Computed values

r2SCAN predicts that LiCePd$_2$P$_2$ [No. 164] has a conventional cell volume (Z = 1) of 98.34 Å³.
r2SCAN+D4 gives TeCl [No. 8] a conventional cell volume (8 atoms) of 248.1 Å³ and a volume per atom of 31.01 Å³.
LDA gives Rb$_2$CdSe$_2$O$_6$ [No. 166] a unit-cell volume (hexagonal axes, Z = 3) of 533.5 Å³.
r2SCAN+rVV10 gives Au2UTe6 [P4/nmm] a unit cell volume (18 atoms) of 505.6 Å³.
HSE06 gives K$_2$GeBr$_6$ [No. 87] a unit-cell volume of 585.6 Å³ and a number of atoms in the cell of 18.
r2SCAN+rVV10 gives AcTe$_3$ [No. 63] a volume of the unit cell of 549.0 Å³, a number of atoms in the cell of 16 and a volume per atom of 34.31 Å³.
HSE06+D3 gives COS [No. 160] a volume of the unit cell (hexagonal axes) of 205.8 Å³ and a number of atoms in the cell of 9.
r2SCAN predicts that Ag$_2$CuGa$_2$ [No. 12] has a cell volume V of 156.2 Å³ and a number of atoms in the cell of 10.
OFR2 predicts that InB$_3$Sb$_2$As$_2$ [No. 38] has a unit cell volume (16 atoms) of 310.5 Å³.
r2SCAN+rVV10 gives KLiO [Cmce] a volume of the unit cell (24 atoms) of 342.0 Å³.
r2SCAN gives Mg$_3$PtSi$_4$P$_8$ [No. 81] a cell volume V (16 atoms) of 321.6 Å³.
PBEsol gives TaNb$_4$C$_5$ [No. 38] a conventional cell volume (20 atoms) of 226.7 Å³ and a volume per atom of 11.34 Å³.